DFT results

Pt2MnSc (space group P4/mmm, no. 123) by MACE-MPA-0 (machine-learned potential) → unit-cell volume 63.93 Å³, number of formula units Z 1
Bi2Cs3Br9 (space group P-3m1, no. 164) by r2SCAN+D3(BJ)-ATM → unit-cell volume 539.9 Å³, number of atoms in the cell 14
NiMnCoFe (space group Pmmm, no. 47) by DFT (PBEsol) → unit-cell volume 41.48 Å³, number of formula units Z 1
BiLa4Te7 (space group P-4m2, no. 115) by r2SCAN+rVV10 → unit-cell volume 383.8 Å³, number of formula units Z 1
B2PSb (space group R3m) by HISS+SOC → unit-cell volume (hexagonal axes, Z = 6) 347.9 Å³
Mg16ZnAl12 (space group I-43m) by DFT (r2SCAN) → unit-cell volume (Z = 2) 1139 Å³
NbO2 (space group P63/mmc, no. 194) by PBE+D3(BJ) → unit-cell volume 74.05 Å³, number of formula units Z 2
PdRbCsF4 (space group Pmmm, no. 47) by r2SCAN+SOC → unit-cell volume 158.8 Å³, number of formula units Z 1, volume per atom 22.68 Å³
Cs2FeS2 (space group Ibam) by revPBE → unit-cell volume (Z = 4) 686.3 Å³
AgPd4P (space group C2/c, no. 15) by DFT (r2SCAN) → unit-cell volume 381.4 Å³, number of formula units Z 4
Ga3CuRh4 (space group R-3m, no. 166) by DFT (r2SCAN) → unit-cell volume (hexagonal axes, Z = 3) 318.5 Å³, volume per atom 13.27 Å³
Re3InN6 (space group P6322, no. 182) by DFT (r2SCAN) → unit-cell volume (Z = 2) 235.8 Å³, volume per atom 11.79 Å³
YCrO3 (space group Pnma) by r2SCAN+U → unit-cell volume (Z = 4) 219.0 Å³
Fe4Co8Si3Ge (space group Pm-3m, no. 221) by DFT (PBEsol) → unit-cell volume 172.8 Å³, number of formula units Z 1
TlBSe3 (space group Cc, no. 9) by r2SCAN+rVV10 → unit-cell volume (20 atoms) 480.6 Å³
GeF2 (space group P212121, no. 19) by r2SCAN+rVV10 → unit-cell volume (Z = 4) 183.0 Å³, volume per atom 15.25 Å³
ferroelectric TaLiO3 (space group R3c, no. 161) by r2SCAN+D3(BJ)-ATM → unit-cell volume (hexagonal axes, Z = 6) 312.7 Å³
PtFe2 (space group P-3m1, no. 164) by DFT (PBEsol) → unit-cell volume (Z = 2) 77.45 Å³
ilmenite-type ZnSiO3 by hybrid DFT (HSE06) → unit-cell volume (hexagonal axes, Z = 6) 269.1 Å³, volume per atom 8.970 Å³
HgNa2SiSe4 (space group I-42m, no. 121) by r2SCAN+D3(BJ)-ATM → unit-cell volume 443.4 Å³, number of atoms in the cell 16
stannite-type ZnAg2GeSe4 by BEEF-vdW → unit-cell volume 423.4 Å³, number of formula units Z 2
Ti6ON5 (space group C2/m) by DFT (r2SCAN) → unit-cell volume 229.2 Å³, number of atoms in the cell 24
ZnAg2Ba2O2S2 (space group I4/mmm, no. 139) by LDA+U → unit-cell volume 312.0 Å³, number of atoms in the cell 18
RuCu2Ag (space group F-43m) by TPSS → unit-cell volume 221.7 Å³, number of atoms in the cell 16